{"formula": "triclinic CaMgTl2BrCl5", "sg": "P1, No. 1", "xc": "GAM", "orientationally averaged electronic relative permittivity ε_r,∞": 3.546, "orientationally averaged refractive index in the long-wavelength limit": 1.883}